Computed values

DFT-HSE06 predicts that Be2Pb4S3Se3 in C2/m has a conventional cell volume of 674.8 Å³ and a number of formula units Z of 2.